First-principles data

compound, symmetry, method, RPA-calculated energy of formation per atom of lithium [eV]
BiAuLi2, "F-43m, No. 216", derived from the RPA on formation and cohesion (on PBEsol's orbitals), -0.90